DFT results

| Crystal | Symmetry | Theory | Remark | Result |
|---|---|---|---|---|
| rhombohedral InNaSe2 | #166 | HSE06 + SOC | - | Seebeck coefficient S (undoped, DOS scattering, 900 K) -982 μV/K |
| tetragonal tantalum phosphide (TaP) | #109 | HSE06 + SOC | - | Seebeck coefficient S (undoped, DOS scattering, 300 K) 45 μV/K; Seebeck coefficient S (undoped, DOS scattering, 600 K) 45 μV/K; Seebeck coefficient S (undoped, DOS scattering, 900 K) 36 μV/K |
| monoclinic Pd2Ni2Ti2ZrAs4 | #6 | HSE06 + SOC | - | Seebeck coefficient S (undoped, DOS scattering, 300 K) 2 μV/K; Seebeck coefficient S (undoped, DOS scattering, 600 K) 4 μV/K; Seebeck coefficient S (undoped, DOS scattering, 900 K) 13 μV/K |
| monoclinic PtGeSe4 | #12 | r2SCAN + SOC | The undoped crystal's own electrons and holes change the coefficient by 10 μV/K or more up to 10¹⁸ per cm³ at 600 K and up to 10¹⁹ at 900 K, and the second set's often at heavier doping and lower temperature too. Those values hang on the gap, and on giving electrons and holes the same relaxation time. r2SCAN usually makes a gap too narrow. HSE06 gives these bands a gap of 0.94 eV | Seebeck coefficient S (undoped, DOS scattering, 600 K) 526 μV/K; Seebeck coefficient S (undoped, DOS scattering, 900 K) 363 μV/K |
| ScSbSe3 | R3m | r2SCAN + SOC | The undoped crystal's own electrons and holes change the coefficient by 10 μV/K or more up to 10¹⁸ per cm³ at 900 K, and the second set's often at heavier doping and lower temperature too. Those values hang on the gap, and on giving electrons and holes the same relaxation time. r2SCAN usually makes a gap too narrow. HSE06 gives these bands a gap of 0.98 eV | Seebeck coefficient S (undoped, DOS scattering, 600 K) 198 μV/K; Seebeck coefficient S (undoped, DOS scattering, 900 K) 209 μV/K |
| monoclinic AuCuSe4 | #11 | HSE06 + SOC | - | Seebeck coefficient S (undoped, DOS scattering, 600 K) -295 μV/K; Seebeck coefficient S (undoped, DOS scattering, 900 K) -216 μV/K |
| trigonal selenium | - | HSE06 + SOC | - | Seebeck coefficient S (undoped, DOS scattering, 900 K) -736 μV/K |
| KLi2As | Pmmn | HSE06 + SOC | - | Seebeck coefficient S (undoped, DOS scattering, 900 K) -725 μV/K |
| tetragonal Be2GeSiP4 | #82 | HSE06 + SOC | - | Seebeck coefficient S (undoped, DOS scattering, 900 K) -549 μV/K |
| trigonal SnHgS | #156 | HSE06 + SOC | - | Seebeck coefficient S (undoped, DOS scattering, 300 K) -587 μV/K; Seebeck coefficient S (undoped, DOS scattering, 600 K) -275 μV/K; Seebeck coefficient S (undoped, DOS scattering, 900 K) -167 μV/K |
| BaTiN2 | P4/nmm | HSE06 + SOC | - | Seebeck coefficient S (undoped, DOS scattering, 900 K) -936 μV/K |
| rhombohedral Cu3K3As2 | #166 | r2SCAN + SOC | The undoped crystal's own electrons and holes change the coefficient by 10 μV/K or more up to 10¹⁸ per cm³ at 900 K, and the second set's often at heavier doping and lower temperature too. Those values hang on the gap, and on giving electrons and holes the same relaxation time. r2SCAN usually makes a gap too narrow. HSE06 gives these bands a gap of 2.04 eV | Seebeck coefficient S (undoped, DOS scattering, 900 K) -770 μV/K |
| cubic Zn7Mo | #225 | HSE06 + SOC | - | Seebeck coefficient S (undoped, DOS scattering, 300 K) 8 μV/K; Seebeck coefficient S (undoped, DOS scattering, 600 K) 15 μV/K; Seebeck coefficient S (undoped, DOS scattering, 900 K) 19 μV/K |
| Bi3O2S3 | I4/mmm | HSE06 + SOC | - | Seebeck coefficient S (undoped, DOS scattering, 300 K) -630 μV/K; Seebeck coefficient S (undoped, DOS scattering, 600 K) -361 μV/K; Seebeck coefficient S (undoped, DOS scattering, 900 K) -254 μV/K |
| TiRhAs | Pnma | r2SCAN + SOC | The undoped crystal's own electrons and holes change the coefficient by 10 μV/K or more up to 10²¹ per cm³ at 300 K, up to 10²¹ at 600 K and up to 10²¹ at 900 K, and the second set's often at heavier doping and lower temperature too. Those values hang on the overlap, and on giving electrons and holes the same relaxation time. r2SCAN can close a real gap. HSE06 gives these bands no gap | Seebeck coefficient S (undoped, DOS scattering, 300 K) -41 μV/K; Seebeck coefficient S (undoped, DOS scattering, 600 K) -37 μV/K; Seebeck coefficient S (undoped, DOS scattering, 900 K) -26 μV/K |
| rhombohedral InCuTeS | #160 | r2SCAN + SOC | The undoped crystal's own electrons and holes change the coefficient by 10 μV/K or more up to 10²¹ per cm³ at 300 K, up to 10²¹ at 600 K and up to 10²¹ at 900 K, and the second set's often at heavier doping and lower temperature too. Those values, of which some even have their sign reversed, hang on the overlap, and on giving electrons and holes the same relaxation time. r2SCAN can close a real gap. HSE06 gives these bands no gap | Seebeck coefficient S (undoped, DOS scattering, 300 K) -5 μV/K; Seebeck coefficient S (undoped, DOS scattering, 600 K) -9 μV/K; Seebeck coefficient S (undoped, DOS scattering, 900 K) -12 μV/K |
| monoclinic PbS3 | #11 | r2SCAN + SOC | The undoped crystal's own electrons and holes change the coefficient by 10 μV/K or more up to 10¹⁸ per cm³ at 600 K and up to 10¹⁹ at 900 K, and the second set's often at heavier doping and lower temperature too. Those values hang on the gap, and on giving electrons and holes the same relaxation time. r2SCAN usually makes a gap too narrow. HSE06 gives these bands a gap of 0.60 eV | Seebeck coefficient S (undoped, DOS scattering, 300 K) -35 μV/K; Seebeck coefficient S (undoped, DOS scattering, 600 K) 30 μV/K; Seebeck coefficient S (undoped, DOS scattering, 900 K) 39 μV/K |
| monoclinic Bi2SrBaO6 | #4 | r2SCAN + SOC | The undoped crystal's own electrons and holes change the coefficient by 10 μV/K or more up to 10¹⁸ per cm³ at 600 K and up to 10¹⁹ at 900 K, and the second set's often at heavier doping and lower temperature too. Those values, of which some even have their sign reversed, hang on the gap, and on giving electrons and holes the same relaxation time. r2SCAN usually makes a gap too narrow. HSE06 gives these bands a gap of 1.00 eV | Seebeck coefficient S (undoped, DOS scattering, 600 K) -474 μV/K; Seebeck coefficient S (undoped, DOS scattering, 900 K) -318 μV/K |
| trigonal PdZnTeO6 | #163 | r2SCAN + SOC | - | Seebeck coefficient S (undoped, DOS scattering, 900 K) -559 μV/K |
| SrCa3Ge2 | Pmc21 | HSE06 + SOC | - | Seebeck coefficient S (undoped, DOS scattering, 600 K) -586 μV/K; Seebeck coefficient S (undoped, DOS scattering, 900 K) -400 μV/K |
| trigonal ordered Cd0.5Zn0.5Se | #156 | HSE06 + SOC | - | Seebeck coefficient S (undoped, DOS scattering, 900 K) -916 μV/K |
| tetragonal silver periodate (AgIO4) | #88 | r2SCAN + SOC | The undoped crystal's own electrons and holes change the coefficient by 10 μV/K or more up to 10¹⁸ per cm³ at 300 K, up to 10²⁰ at 600 K and up to 10²¹ at 900 K, and the second set's often at heavier doping and lower temperature too. Those values, of which some even have their sign reversed, hang on the gap, and on giving electrons and holes the same relaxation time. r2SCAN usually makes a gap too narrow. HSE06 gives these bands a gap of 1.62 eV; The holes are so heavy that they may hop rather than move in bands, which the calculation assumes | Seebeck coefficient S (undoped, DOS scattering, 300 K) -617 μV/K; Seebeck coefficient S (undoped, DOS scattering, 600 K) -284 μV/K; Seebeck coefficient S (undoped, DOS scattering, 900 K) -185 μV/K |
| tetragonal Pd4ZrHf2Sb4 | #121 | HSE06 + SOC | - | Seebeck coefficient S (undoped, DOS scattering, 600 K) -171 μV/K; Seebeck coefficient S (undoped, DOS scattering, 900 K) -87 μV/K |
| monoclinic MoV2O8 | #12 | r2SCAN + SOC | The undoped crystal's own electrons and holes change the coefficient by 10 μV/K or more up to 10²⁰ per cm³ at 300 K, up to 10²¹ at 600 K and up to 10²¹ at 900 K, and the second set's often at heavier doping and lower temperature too. Those values, of which some even have their sign reversed, hang on the gap, and on giving electrons and holes the same relaxation time. r2SCAN usually makes a gap too narrow | Seebeck coefficient S (undoped, DOS scattering, 300 K) -236 μV/K; Seebeck coefficient S (undoped, DOS scattering, 600 K) -146 μV/K; Seebeck coefficient S (undoped, DOS scattering, 900 K) -115 μV/K |